DFT results

| Formula | Symmetry | Functional | Result |
|---|---|---|---|
| CsAgF3 | I4/mcm | r²SCAN+rVV10 | unit-cell volume (20 atoms) 347.8 Å³; volume per atom 17.39 Å³ |
| Pb2CoVO6 | Pmm2 | SevenNet-l3i5 (machine-learned potential) | unit cell volume (10 atoms) 143.1 Å³; volume per atom 14.31 Å³ |
| PbI2 (lead iodide) | Fm-3m | DFT-PBE | volume of the unit cell 505.6 Å³; number of atoms in the cell 12; volume per atom 42.13 Å³ |
| GaAlPAs | Cm | GFN1-xTB (tight binding) | volume of the conventional unit cell 533.2 Å³; number of formula units Z 6; volume per atom 22.22 Å³ |
| TaNbO5 | Pmn21 | DFT-PBE | unit cell volume 199.1 Å³; number of atoms in the cell 14 |
| MgCdSe2 | Cm | hybrid DFT (HSE06) | unit cell volume 884.1 Å³; number of formula units Z 8 |
| Na2Mn2Si2O7 | C2 | DFT (r2SCAN) | unit cell volume 345.5 Å³; number of formula units Z 2 |
| ScRhSb | Pnma | DFT-PBEsol | conventional cell volume (12 atoms) 224.8 Å³ |
| AuCu3-type PrSn3 | - | r²SCAN+rVV10 | volume of the unit cell (4 atoms) 107.4 Å³ |
| YCu2F6 | C2/m | DFT (r2SCAN) | volume of the unit cell (Z = 2) 243.7 Å³ |
| SrAl2Cl8 (strontium tetrachloroaluminate) | C2/c | r²SCAN+rVV10 | conventional cell volume (Z = 4) 1250 Å³ |
| hexagonal indium nitride | - | DFT-PBE | cell volume V (4 atoms) 63.87 Å³; volume per atom 15.97 Å³ |